compound & symmetry & system & method & result \\
\hline
TaOBr3 & C2/m & at 300 K & r2SCAN+rVV10 & v_median of heat carriers along the axis of largest κ 5.0 km/s; median relaxation time τ of the heat carriers in the direction of maximum thermal conductivity 2.3 ps \\
Ca3(SeO4)(TeO3)2 & P21 & at 300 K & r²SCAN & median v_g (heat carriers, lowest-κ direction) 1.3 km/s; median τ_ph (heat carriers, lowest-κ direction) 3.2 ps \\
GeAs & R3m & at 300 K & r2SCAN+rVV10 & v_median of heat carriers along the axis of largest κ 2.0 km/s; median relaxation time τ of the heat carriers in the direction of maximum thermal conductivity 54 ps \\
Cu2HfTe2Se & C2/m, No. 12 & at 600 K & r²SCAN & median v_g (heat carriers, lowest-κ direction) 1.2 km/s; median τ_ph (heat carriers, lowest-κ direction) 20 ps \\